Computed values

formula  symmetry  system  functional  remark  E$_{form}$ (E$_F$ at midgap) [eV]
3R-CuLaO$_2$  -  oxygen self-interstitial, in the growth that favours it most  r2SCAN with HSE06 band edges  further charges may be stable  0.73
Bi2Ge2Se5  P-3m1  Bi vacancy, in the growth that favours it most  r2SCAN+rVV10 with HSE06 band edges  By its imaginary polar vibration the perfect crystal would distort at 0 K, and these numbers are for the undistorted form  -0.06
Cd2ZnSe2S  Cmc21  N on S's site, in the growth that favours it most  r2SCAN+rVV10 with HSE06 band edges  further charges may be stable  2.20
wurtzite-stannite SnCdCu$_2$S$_4$  -  cobalt-on-tin substitution, in the growth that favours it most  r2SCAN with HSE06 band edges  -  1.02
orthorhombic Na$_2$LuMoO$_8$P  Ibca  magnesium-on-lutetium substitution, in the growth that favours it most  r2SCAN with HSE06 band edges  further charges may be stable  0.55
trigonal Zn$_2$Sr$_2$O$_2$SeS  P3m1  aluminum-on-zinc substitution, site 1c at 2/3 1/3 0.78, in the growth that favours it most  r2SCAN with HSE06 band edges  -  2.06
monoclinic bismuth indium telluride BiIn$_3$Te$_6$  P2$_1$/m  indium-on-bismuth antisite defect, in the growth that favours it most  r2SCAN+rVV10 with HSE06 band edges  further charges may be stable  0.38
tetragonal ZnCdGe$_2$P$_4$  I$\bar{4}$  antimony-on-germanium substitution, site 2d at 0 0.5 0.75, in the growth that favours it most  r2SCAN with HSE06 band edges  -  1.20